{"formula": "Li21Pd16H21", "sg": "I4/mmm", "xc": "DFT-r2SCAN", "B0 [GPa]": 67}
{"formula": "MoRuNi2", "sg": "I4/mmm", "xc": "PET-OMat-S (machine-learned potential)", "B0 [GPa]": 235}